crystal; symmetry; system; theory; remark; energy relative to the C2/m order with 38% unlike pairs [meV/atom]
Sc5In2N7; C2/m, no. 12; C2/m ordering, 33% unlike pairs; DFT (LDA); doubtful: it includes the strain energy of another functional's geometry; 0.082